## ZnS (zinc sulfide) [P3m1, No. 156]
PET-OMAD-S+D3(BJ) (machine-learned potential) results
cell volume (Z = 14): 523.0 Å³